Computed values

| formula | space group | system | functional | remark | result |
|---|---|---|---|---|---|
| AlTaO4 (aluminum orthotantalate) | I41md, No. 109 | native tantalum interstitial | hybrid DFT (HSE06) | - | E(5+/4+) - E_VBM 3.20 eV; E_CBM - E(5+/4+) 1.07 eV; E(2+/+) - E_VBM 3.54 eV; E_CBM - E(2+/+) 0.74 eV; E(+/0) - E_VBM 3.92 eV; E_CBM - E(+/0) 0.35 eV |
| CsErCdTe3 | Cmcm | Er vacancy | hybrid DFT (HSE06) | 4f levels left out | E(-/3-) - E_VBM 1.02 eV; E_CBM - E(-/3-) 1.17 eV |
| ferroelectric lithium metaniobate | - | niobium vacancy | r2SCAN with HSE06 band edges | further charges may be stable | E(2+/0) - E_VBM 1.53 eV; E_CBM - E(2+/0) 3.50 eV; E(0/5-) - E_VBM 2.44 eV; E_CBM - E(0/5-) 2.59 eV |
| sapphire (aluminum(III) oxide) | - | lithium substitutional on aluminum | DFT (r2SCAN) | the host may rearrange around Li_Al(+2); the host may rearrange around Li_Al(+1) | E(2+/+) - E_VBM -0.34 eV |
| monoclinic zirconium(IV) oxide | - | pair made of a germanium substitutional on zirconium and a zirconium vacancy | hybrid DFT (HSE06) | Ge_Zr–v_Zr(-4) may not be converged; Ge_Zr–v_Zr(-6) may not be converged | E(4-/6-) - E_VBM 4.36 eV; E_CBM - E(4-/6-) 0.85 eV |
| Bi2In4S9 | P-3c1, No. 165 | chromium substitutional on indium, 4d (1/3, 2/3, z) with z = 0.02 | hybrid DFT (HSE06) | - | E(0/-) - E_VBM 1.56 eV; E_CBM - E(0/-) 0.39 eV |
| Sn3O4 | P21/c | O vacancy, site 4e at 0.23 0.68 0.5 | r2SCAN+rVV10 with HSE06 band edges | further charges may be stable | E(2+/+) - E_VBM 0.75 eV; E_CBM - E(2+/+) 1.74 eV; E(+/0) - E_VBM 0.85 eV; E_CBM - E(+/0) 1.64 eV; E(0/-) - E_VBM 2.13 eV; E_CBM - E(0/-) 0.35 eV |
| Cu2MgSiTe4 | I-42m, No. 121 | zinc substitutional on copper | r2SCAN+rVV10 with HSE06 band edges | further charges may be stable | E(+/0) - E_VBM 1.52 eV; E_CBM - E(+/0) 0.04 eV |
| baddeleyite-type hafnium(IV) oxide | - | niobium substitutional on hafnium | hybrid DFT (HSE06) | - | E(+/0) - E_VBM 3.75 eV; E_CBM - E(+/0) 1.94 eV; E(0/-) - E_VBM 4.51 eV; E_CBM - E(0/-) 1.17 eV |
| rock-salt CaS | Fm-3m | O on S's site | hybrid DFT (HSE06) | further charges may be stable | E(2+/0) - E_VBM 0.06 eV; E_CBM - E(2+/0) 3.35 eV |
| SiO2 (silicon(IV) oxide) | I-42d, No. 122 | fluorine substitutional on oxygen | DD-RSH-CAM | - | E(+/0) - E_VBM 7.81 eV; E_CBM - E(+/0) 3.45 eV; E(0/-) - E_VBM 8.06 eV; E_CBM - E(0/-) 3.20 eV |
| monoclinic gallium sesquioxide | - | pair made of a chlorine substitutional on oxygen and a lithium substitutional on gallium | DFT (r2SCAN) | - | E(+/0) - E_VBM 0.31 eV; E(0/-) - E_VBM 0.58 eV |
| Y5ScN6 | C2/m | Zr on Y's site, site 4g at 0 0.34 0 | hybrid DFT (HSE06) | - | E(+/0) - E_VBM 1.07 eV; E_CBM - E(+/0) 0.00 eV |
| Sb2S3 (diantimony trisulfide) | C2/m, No. 12 | fluorine substitutional on sulfur, 4i site at (0.43, 0, 0.66) | DD-RSH-CAM | - | E(+/-) - E_VBM 1.56 eV; E_CBM - E(+/-) 0.19 eV |
| Li2CdSiS4 | Pmn21 | Li vacancy | DD-RSH-CAM | further charges may be stable | E(+/-) - E_VBM 1.45 eV; E_CBM - E(+/-) 3.31 eV |
| InAlN2 | Pna21 | N vacancy, site 4a at 0.1 0.15 0.41 | hybrid DFT (HSE06) | further charges may be stable | E(3+/+) - E_VBM 0.64 eV; E_CBM - E(3+/+) 2.14 eV; E(+/0) - E_VBM 2.75 eV; E_CBM - E(+/0) 0.03 eV |
| melt-quenched amorphous silicon-nitrogen-oxygen (40 at.% Si, 40 at.% N and 20 at.% O) | - | gadolinium substitutional on silicon, averaged over sites | DFT (r2SCAN) | the same calculation in HSE06 failed its lab check in oxides; a learned potential made the glass | E(0/-) - E_VBM 0.26 eV |
| ordered ZnTe0.5Se0.5 | P3m1, No. 156 | tellurium vacancy | hybrid DFT (HSE06) | further charges may be stable | E(2+/0) - E_VBM 0.53 eV; E_CBM - E(2+/0) 0.97 eV |
| CaZrV2O8 | I-4m2, No. 119 | zirconium vacancy | r2SCAN with HSE06 band edges | further charges may be stable | E(2+/+) - E_VBM 0.61 eV; E_CBM - E(2+/+) 3.37 eV; E(+/0) - E_VBM 1.11 eV; E_CBM - E(+/0) 2.87 eV; E(0/-) - E_VBM 1.47 eV; E_CBM - E(0/-) 2.51 eV |
| Bi2GeO5 | Cmc21, No. 36 | oxygen vacancy, Wyckoff site 8b, x = 0.25, y = 0.01, z = 0.72 | hybrid DFT (HSE06) | further charges may be stable | E(2+/0) - E_VBM 2.63 eV; E_CBM - E(2+/0) 1.16 eV |
| RbKS | Pnma | interstitial K | r2SCAN+rVV10 with HSE06 band edges | - | E(+/0) - E_VBM 3.33 eV; E_CBM - E(+/0) 0.08 eV |
| LaAs2P3 | P21/m, No. 11 | lanthanum vacancy | r2SCAN with HSE06 band edges | - | E(0/-) - E_VBM 0.02 eV; E_CBM - E(0/-) 0.07 eV; E(-/2-) - E_VBM 0.08 eV; E_CBM - E(-/2-) 0.01 eV |
| ordered Hf0.75Zr0.25O2 | P1, No. 1 | aluminum substitutional on hafnium, site at 0 0 0, multiplicity 1, Wyckoff letter a | hybrid DFT (HSE06) | - | E(+/-) - E_VBM 1.24 eV; E_CBM - E(+/-) 4.54 eV |
| DyBi2O4I | P4/mmm, No. 123 | oxygen antisite on the iodine site | hybrid DFT (HSE06) | 4f levels left out | E(+/-) - E_VBM 0.87 eV; E_CBM - E(+/-) 1.30 eV |